First-principles data

Sc3IrAg2(010) [#65], outermost layer Sc2IrAg, subsurface Sc2Ag2 by r²SCAN -> direction-averaged surface stress (tensile positive) 1.9 N/m
CTAS [#150] by r²SCAN -> ordinary refractive index 1.744, index of refraction for c-polarized light 1.782
Mo3InO9 [#183], uniaxially strained by +3.6% along [0001] by r²SCAN -> electronic density of states near the Fermi level (within about 0.4 eV) 0.199 states/eV per atom, spin polarisation of the electronic states near the Fermi level 71.80 %, largest on-site spin moment 0.323 Bohr magnetons, total energy per atom referenced to zero strain 3.033 meV/atom, applied uniaxial stress (σ > 0 for tension) 1.929 GPa
YSc2As3 [#164] by r²SCAN -> absorption cross section per unit volume of a small sphere in water from 400 to 700 nm 12 μm²/μm³, absorption cross section per unit volume of a small sphere in water from 700 to 1350 nm 3.7 μm²/μm³